Compound, Space group, Theory, Result
Y4ZnSe3, I4/mmm, DFT (r2SCAN), unit-cell volume 387.8 Å³; number of atoms in the cell 16; volume per atom 24.24 Å³
monoclinic Zn3SO2, "Pm, No. 6", hybrid DFT (HSE06), volume of the unit cell (Z = 2) 171.3 Å³